Calculated properties

formula, symmetry, case, functional, result
ordered Cd0.5Zn0.5S, No. 156, -, r2SCAN, Vzz at the Cd nucleus -0.89 ×10²¹ V/m²; Cd-site field-gradient asymmetry parameter 0.00; Vzz at the Zn nucleus -0.84 ×10²¹ V/m²; Zn-site field-gradient asymmetry parameter 0.00; Zn quadrupolar coupling constant CQ (absolute value) 2.48 MHz; highest pure quadrupole resonance frequency of zinc 0.745 MHz
lanthanum yttrium aluminum oxide (LaYAl2O6), No. 123, 1/1 SL, WC, median energy of optical transitions 8.543 eV
Zr-Ag-Pb compound Zr5AgPb3, No. 193, -, r2SCAN, plasma energy ħω_p 2.55 eV; √⟨v_F²⟩ 2.56 ×10⁵ m/s; figure of merit ρ0λ 21.6 ×10⁻¹⁶ Ω m²; minimum unscreened plasma frequency 1.68 eV; maximum plasma frequency 3.72 eV; electrical resistivity times electron mean free path (ρ·λ) for transport along the best axis 10.9 ×10⁻¹⁶ Ω m²
indium gallium antimonide (In2Ga5Sb7), No. 8, "As_Sb (site 3 of 7), 1/21 substitution", LC-ωPBE+SOC, theoretical largest energy gap near the Fermi level 4.598 eV; theoretical HOMO-LUMO energy gap ΔEHL 4.598 eV
Ca3Al3NbSi2O14, No. 150, Mg_Al, r2SCAN with HSE06 band edges, ZPL energy for electron capture by the 0 charge state 4.17 eV; Franck–Condon shift for electron capture at charge 0 1.76 eV; mean phonon energy ħω for electron capture at q = 0 69 meV; lower-bound estimate of the Huang–Rhys parameter S for electron trapping in charge state 0 25.6; classical electron capture barrier for charge state 0 0.82 eV; peak emission energy Eem for electron capture at charge 0 (if radiative) 2.40 eV
lithium barium strontium phosphide (Li4Ba2SrP4), No. 71, -, HSE06, theoretical band gap Eg 1.1 eV
Mg-Sc-Cu compound Mg2Sc2Cu, No. 139, -, LDA, density of states N(E) averaged over approximately EF ± 0.2 eV 0.892 states/eV per atom; polycrystalline shear modulus in the Voigt-Reuss-Hill approximation 28.75 GPa; VRH Young's modulus 74.44 GPa; stiffness matrix element C11 105.0 GPa; stiffness matrix element C12 40.33 GPa; stiffness matrix element C13 54.62 GPa
WO2Cl2, No. 9, "2D sheet, 2 layers thick", r2SCAN+rVV10, average nearest-neighbour interatomic distance 1.973 Å; z_max − z_min of the atomic positions 11.53 Å; average interlayer spacing 6.998 Å